Q: What does r2SCAN meta-GGA give for Ir1 Li1 O8 Pr4 [Cmmm] (remark: 4f moments left out)?
A: The total magnetic moment is 0.00 μB per formula unit.

Task: estimate the r2SCAN meta-GGA result for Li2BeB2O5 [C2221].
Answer: total magnetic moment 0.00 μB/formula unit

Task: estimate the HSE06 hybrid DFT result for Ge1 Mg2 N4 Sn1 [Pmn2_1].
Answer: magnetic moment per formula unit 0.00 μB

Q: What does r2SCAN meta-GGA give for Ba4Mo2ReO12 [R-3m]?
A: The net magnetic moment is 0.00 μB per formula unit.

Task: estimate the r2SCAN+rVV10 result for KNa4BiO5 [C2/m].
Answer: total magnetic moment per formula unit 0.00 μB

Task: estimate the r2SCAN meta-GGA result for Ir1 Na1 O6 Sb1 [P2/c].
Answer: magnetic moment 0.00 μB per formula unit

Task: estimate the DFT (PBE) result for CuMnO2 [P-1].
Answer: magnetic moment 0.00 μB/formula unit

Task: estimate the r2SCAN+rVV10 result for AsTeI [R3m].
Answer: net magnetic moment 0.00 μB/formula unit

Task: estimate the r2SCAN meta-GGA result for Eu1 F6 Si1 [P-31c] (remark: the magnetic order is undecided).
Answer: total spin moment per formula unit 7.00 μB

Q: What does r2SCAN meta-GGA give for B2 TiCo [Pm-3m]?
A: The total magnetic moment per formula unit is 0.86 μ_B.

Task: estimate the r2SCAN+rVV10 result for Cu2Te3I2 [R-3m].
Answer: total magnetic moment 0.00 μB per formula unit

Task: estimate the r2SCAN meta-GGA result for Ga5Si11As4 [R3m].
Answer: total spin moment 0.00 μB/formula unit